DFT results

Q: What does r2SCAN give for a vacancy–Al defect pair (v_N–Al_Si) in β-trisilicon tetranitride in #176?
A: The metastable (2+/1+) double donor level above the valence band is 0.66 eV and the metastable (1+/0) donor level above the valence band is -0.07 eV.

Q: What does r2SCAN+rVV10 give for U2HfSe6 in #12?
A: The nearest-neighbour bond length d(Hf–Se) is 2.66 angstrom and the nearest-neighbour bond length d(U–Se) is 2.82 angstrom.

Q: What does r2SCAN+rVV10 give for La4IrNSe2 in #10?
A: The principal EFG component Vzz at the N site is -3.51 ×10²¹ V/m², the N quadrupolar asymmetry parameter ηQ is 0.03, the magnitude of the N quadrupole coupling constant is 1.73 MHz and the highest ν_NQR(N) is 1.31 MHz.

Q: What does PBEsol give for monoclinic Gd2O3 in C2/m?
A: The minimum optical phonon frequency ω_min at the Γ point (imaginary modes negative) is 66.80 cm^-1.

Task: estimate the PET-OMat-S (machine-learned potential) result for CaLaS2 in R-3m.
Answer: compression modulus 66 GPa

Task: estimate the PBEsol result for Sr2Fe2OS2Cl2 in #139 (uniaxial ε_[001] = +2%, ε⊥ = 0).
Answer: DOS near EF (about ±0.2 eV) 0.394 states/eV per atom, spin polarization around the Fermi energy -72.88 %, highest spin moment of any atom 3.361 μB, E_strain 2.028 meV atom⁻¹ and σ (uniaxial, tension positive) 1.804 GPa

Q: What does HSE12+SOC give for TiGeTe4 in #18?
A: The theoretical band-gap energy is 0.0 eV.

Q: What does r2SCAN+rVV10 with HSE06 band edges give for MgF2(100) [P42/mnm]/Zn2V2O7(111) [C2/m]?
A: The valence band lineup (film measured from the substrate) is -2.79 eV and the conduction band lineup (film measured from the substrate) is 3.39 eV.

Q: What does r2SCAN give for Hf2ON2 in #1?
A: The energy above the convex hull is 0.0 meV atom⁻¹, the cohesive energy is 7.50 eV atom⁻¹, the D_calc is 10.5 g/cc and the ΔHf (incl. SOC) is -2.465 eV atom⁻¹.

Task: estimate the r2SCAN+rVV10 result for K2HgGeSe4 in #121.
Answer: compression modulus 27 GPa

Q: What does r2SCAN with HSE06's shift give for glassy 67.4SiO2–22.1SrO–10.5Al2O3 (mol%) (remark: a learned potential made the glass)?
A: The theoretical Tauc optical gap is 6.53 eV and the refractive index n at λ = 633 nm is 1.556.

Q: What does r2SCAN+U give for Cu3GaF8 in #4?
A: The energy above the convex hull is 67 meV atom⁻¹ and the D_calc is 4.77 g/cc.

Task: estimate the PBEsol result for VNiGe in #187 ([0001]–[1-100] shear strain: +3%).
Answer: DOS near EF (about ±0.2 eV) 1.066 states/eV per atom, average band velocity magnitude at EF 1.828 10⁵ m/s, E_strain 2.921 meV atom⁻¹ and stress in shear 2.489 GPa

Q: What does r2SCAN give for Zr5In2Si2 in #64?
A: The interband ε2 at 3 eV is 15 and the interband ε2 at 5 eV is 9.7.

Task: estimate the r2SCAN with spin–orbit coupling result for CrNbVO6 in P42nm.
Answer: m_orb(Cr) for M ∥ c -0.027 μB, m_orb(Nb) for M ∥ c -0.003 μB, m_orb(V) for M ∥ c -0.022 μB, orbital magnetic moment of chromium with spins along the a axis -0.027 μB, orbital magnetic moment of niobium with spins along the a axis -0.002 μB and orbital magnetic moment of vanadium with spins along the a axis -0.020 μB

Q: What does r2SCAN with HSE06 band edges give for F on O's site in SrY2O4 in Fd-3m (in the growth that favours it most) (remark: further charges may be stable)?
A: The formation energy with the Fermi level at midgap is -0.97 eV.

Q: What does r2SCAN give for Rb5Hg2F12 in #12?
A: The partial DOS of Hg 5d states at EF per eV and Hg atom is 0.59 and the partial DOS of F 2p states at EF per eV and F atom is 0.20.

Task: estimate the r2SCAN result for a F–B defect pair (F_O–B_Mg) in magnesium monoxide (remark: B_Mg–F_O can rearrange into a lower defect).
Answer: (2+/1+) double donor level above the valence band 4.25 eV, (1+/0) donor level above the valence band 4.83 eV and (0/1-) acceptor level above the valence band 5.26 eV

Task: estimate the r2SCAN result for BaNiCuSi in P-3m1.
Answer: mean atoms-in-molecules (AIM) charge on Ba 1.16 e, mean atoms-in-molecules (AIM) charge on Ni -0.49 e, mean atoms-in-molecules (AIM) charge on Cu -0.32 e and mean atoms-in-molecules (AIM) charge on Si -0.35 e

Q: What does HSE06 give for CsSe2IO8 in #12?
A: The theoretical minimum vertical gap between the valence and conduction bands is 3.71 eV, the theoretical E_gap with SO coupling is 3.57 eV and the theoretical min. direct gap (incl. SOC) is 3.74 eV.

Task: estimate the r2SCAN result for a neutral missing Ag atom (v_Ag) in AgBS2 in #161 (μ_Ag at the Ag-rich limit).
Answer: E_f (unrelaxed) 1.09 eV

Task: estimate the r2SCAN result for Cs2AcIO6 in #166.
Answer: theoretical min. direct gap (incl. SOC) 2.99 eV

Task: estimate the r2SCAN+rVV10 result for K3LiCe2S6 in C2/m.
Answer: hole mass 2° off the a-axis 2.5 m_e, m*h,b 2.7 m_e and hole effective mass at 2° from the normal to the ab plane 24 m_e

Q: What does r2SCAN give for ScIrIn5 in #123?
A: The volume-normalised absorption cross-section of a small spherical particle in water over 400–700 nm is 14 μm²/μm³ and the volume-normalised absorption cross-section of a small spherical particle in water over 700–1350 nm is 5.1 μm²/μm³.